Computed values

Within r2SCAN+rVV10, amorphous 35.1La2O3·47.3HfO2·17.6Al2O3 (remark: a learned potential made the glass; this method failed its lab check; its conductivities tend to be low) is found to have an Allen-Feldman thermal conductivity at 600 K of 0.851 W m⁻¹ K⁻¹. Mg6PdSn2 (P-62m) was studied in r2SCAN, where its average Mg Bader charge equals 1.47 e, its average Pd Bader charge equals -3.92 e and its average Sn Bader charge equals -2.45 e.